Within r²SCAN, CuSiSr (P6₃/mmc, No. 194) is found to have an energy above the convex hull of 31 meV/atom, an E_coh of 3.84 eV per atom, a density of states at the Fermi level of 0.61 per eV per atom, a Sommerfeld parameter γ from the bare DOS at E_F of 4.32 mJ/(mol K²) and a theoretical density of 4.39 g/cm^3.